Simulation summary

At the DFT-PBEsol level, Au7Pt (space group Fm-3m, No. 225) shows an intrinsic resistivity at 300 K of 3.6 μΩ cm.

At the DFT-PBEsol level, LaAu2AgAl2 (space group P-3m1, No. 164) shows an intrinsic resistivity at 300 K of 23.8 μΩ cm.

At the DFT-r2SCAN level, Ta2NbMo3 (space group P4/mmm, No. 123) shows an intrinsic resistivity at 300 K of 5.0 μΩ cm.

At the DFT-r2SCAN level, MgLaCu2Ge2 (space group P-3m1, No. 164) (same cell size and shape as MgLaPd2Ge2) shows an intrinsic resistivity at 300 K of 27.4 μΩ cm.